Measured properties

[experimental] Zr (isothermal, 800 K): bulk modulus = 89 GPa
[experimental] SiO2 (α-quartz, adiabatic, constant electric field, 298 K): bulk modulus = 38 GPa